First-principles data

Task: estimate the r²SCAN result for Ce2SbON [Cmme].
Answer: density 7.13 g/cm³, energy above competing phases -20 meV/atom and cohesive energy 5.86 eV/atom

Task: estimate the r²SCAN result for Ti2MnFeCo4 [R3m].
Answer: density 7.37 g/cm³, energy above competing phases 107 meV/atom, cohesive energy 4.77 eV/atom and states at Fermi level 0.47 per eV per atom

Q: What does r2SCAN+U give for β-Co2As2O7?
A: The density is 4.80 g/cm³.

Q: What does r2SCAN+rVV10 give for Cs6K2O [I4/mmm]?
A: The density is 1.99 g/cm³ and the cohesive energy is 1.42 eV/atom.